DFT results

1. Li2PuI6 (P-31m): r2SCAN+rVV10 electrons per atom (filled shells, Pu 6d) 2.4, electrons per atom (filled shells, Pu 5f) 5.1, band centre from the valence band top (filled shells, Pu 5f) -1.26 eV, electrons per atom (filled shells, I 5p) 5.3, band centre from the valence band top (filled shells, I 5p) -1.36 eV
2. tetragonal yttrium bismuth antimonide (Y8BiSb5) (I-4, #82): r2SCAN+rVV10 electrons per atom (filled shells, Y 4d) 2.1, band centre from the Fermi level (filled shells, Y 4d) -2.43 eV, electrons per atom (filled shells, Bi 6s) 1.6, band centre from the Fermi level (filled shells, Bi 6s) -11.58 eV, electrons per atom (filled shells, Bi 6p) 3.8, band centre from the Fermi level (filled shells, Bi 6p) -3.02 eV